Computed values

With DFT-r2SCAN, we obtain for Ba6Sr2Pd (space group Fm-3m) an average QTAIM atomic volume of Ba of 51.9 Å3, an average QTAIM atomic volume of Sr of 86.3 Å3 and an average QTAIM atomic volume of Pd of 45.5 Å3.

Calculations on Eu3P6O6N8 (space group P-3) with DFT-r2SCAN yield an average QTAIM atomic volume of Eu of 18.6 Å3, an average QTAIM atomic volume of P of 3.2 Å3, an average QTAIM atomic volume of O of 14.5 Å3 and an average QTAIM atomic volume of N of 14.5 Å3.

With DFT-r2SCAN, we obtain for SrCuAu2 (space group R-3m) an average QTAIM atomic volume of Sr of 19.6 Å3, an average QTAIM atomic volume of Cu of 16.0 Å3 and an average QTAIM atomic volume of Au of 27.5 Å3.

Calculations on Ba2Au7Ga12 (space group P-3) with DFT-r2SCAN yield an average QTAIM atomic volume of Ba of 25.2 Å3, an average QTAIM atomic volume of Au of 25.3 Å3 and an average QTAIM atomic volume of Ga of 16.4 Å3.

Calculations on Ho3Ir (space group Pnma) with DFT-r2SCAN yield an average QTAIM atomic volume of Ho of 22.6 Å3 and an average QTAIM atomic volume of Ir of 36.3 Å3.

With DFT-r2SCAN, we obtain for Mg3P2 (space group P42/nmc) an average QTAIM atomic volume of Mg of 6.7 Å3 and an average QTAIM atomic volume of P of 44.3 Å3.

With DFT-r2SCAN, we obtain for Pt2Ag2Au5 (space group P-1) an average QTAIM atomic volume of Pt of 17.4 Å3, an average QTAIM atomic volume of Ag of 14.8 Å3 and an average QTAIM atomic volume of Au of 17.4 Å3.

Calculations on SrNbTeO6 (space group P-31c) with DFT-r2SCAN yield an average QTAIM atomic volume of Sr of 18.1 Å3, an average QTAIM atomic volume of Nb of 9.5 Å3, an average QTAIM atomic volume of Te of 10.6 Å3 and an average QTAIM atomic volume of O of 15.9 Å3.

Calculations on ZrCu8In3 (space group P3m1) with DFT-r2SCAN yield an average QTAIM atomic volume of Zr of 14.4 Å3, an average QTAIM atomic volume of Cu of 13.4 Å3 and an average QTAIM atomic volume of In of 18.1 Å3.

Calculations on Rb2Yb2SbP (space group P4mm) with r2SCAN+rVV10 yield an average QTAIM atomic volume of Rb of 33.3 Å3, an average QTAIM atomic volume of Yb of 20.3 Å3, an average QTAIM atomic volume of Sb of 57.6 Å3 and an average QTAIM atomic volume of P of 48.0 Å3.

With DFT-r2SCAN, we obtain for TlSrInF6 (space group Imma) an average QTAIM atomic volume of Tl of 33.4 Å3, an average QTAIM atomic volume of Sr of 16.9 Å3, an average QTAIM atomic volume of In of 11.4 Å3 and an average QTAIM atomic volume of F of 16.6 Å3.

Calculations on Ba2ScTaS6 (space group R-3m) with DFT-r2SCAN yield an average QTAIM atomic volume of Ba of 27.6 Å3, an average QTAIM atomic volume of Sc of 9.6 Å3, an average QTAIM atomic volume of Ta of 11.5 Å3 and an average QTAIM atomic volume of S of 28.2 Å3.

With DFT-r2SCAN, we obtain for Sr2OsN4 (space group P21/m) an average QTAIM atomic volume of Sr of 17.7 Å3, an average QTAIM atomic volume of Os of 12.9 Å3 and an average QTAIM atomic volume of N of 18.1 Å3.

Calculations on K2VBr4 (space group Cmmm) with r2SCAN+U+rVV10 yield an average QTAIM atomic volume of K of 21.6 Å3, an average QTAIM atomic volume of V of 13.0 Å3 and an average QTAIM atomic volume of Br of 38.8 Å3.

Calculations on Zr5Si2As (space group I4/mcm) with DFT-r2SCAN yield an average QTAIM atomic volume of Zr of 16.8 Å3, an average QTAIM atomic volume of Si of 21.6 Å3 and an average QTAIM atomic volume of As of 25.9 Å3.

With DFT-r2SCAN, we obtain for SrAgIn6 (space group P4/mmm) an average QTAIM atomic volume of Sr of 22.9 Å3, an average QTAIM atomic volume of Ag of 22.8 Å3 and an average QTAIM atomic volume of In of 28.6 Å3.

With DFT-r2SCAN, we obtain for V4WCr5 (space group P4/mmm) an average QTAIM atomic volume of V of 11.4 Å3, an average QTAIM atomic volume of W of 16.8 Å3 and an average QTAIM atomic volume of Cr of 13.2 Å3.

Calculations on Y8BSe3S4 (space group R-3m) with DFT-r2SCAN yield an average QTAIM atomic volume of Y of 15.6 Å3, an average QTAIM atomic volume of B of 25.7 Å3, an average QTAIM atomic volume of Se of 30.6 Å3 and an average QTAIM atomic volume of S of 28.1 Å3.

With DFT-r2SCAN, we obtain for Sc5CoAg2 (space group Pbam) an average QTAIM atomic volume of Sc of 13.2 Å3, an average QTAIM atomic volume of Co of 30.7 Å3 and an average QTAIM atomic volume of Ag of 31.7 Å3.

With DFT-r2SCAN, we obtain for Ba(OH)2 (space group P2_1/c) an average QTAIM atomic volume of Ba of 24.1 Å3, an average QTAIM atomic volume of O of 16.9 Å3 and an average QTAIM atomic volume of H of 2.2 Å3.

Calculations on CaMgAuAl (space group Cmc2_1) with DFT-r2SCAN yield an average QTAIM atomic volume of Ca of 14.9 Å3, an average QTAIM atomic volume of Mg of 8.9 Å3, an average QTAIM atomic volume of Au of 40.7 Å3 and an average QTAIM atomic volume of Al of 22.8 Å3.

Calculations on LaYAg4 (space group Cmmm) with DFT-r2SCAN yield an average QTAIM atomic volume of La of 21.9 Å3, an average QTAIM atomic volume of Y of 16.6 Å3 and an average QTAIM atomic volume of Ag of 24.5 Å3.

With DFT-r2SCAN, we obtain for ZrPdCuGa (space group F-43m) an average QTAIM atomic volume of Zr of 13.3 Å3, an average QTAIM atomic volume of Pd of 19.4 Å3, an average QTAIM atomic volume of Cu of 14.6 Å3 and an average QTAIM atomic volume of Ga of 15.4 Å3.

With DFT-r2SCAN, we obtain for Y2Cu3AgGa4 (space group P-4m2) an average QTAIM atomic volume of Y of 16.2 Å3, an average QTAIM atomic volume of Cu of 16.8 Å3, an average QTAIM atomic volume of Ag of 20.5 Å3 and an average QTAIM atomic volume of Ga of 17.8 Å3.